[r2SCAN+U] Li2CrF6 in P21/c (remark: the magnetic order is undecided): magnetic moment = 0.22 Bohr magnetons per atom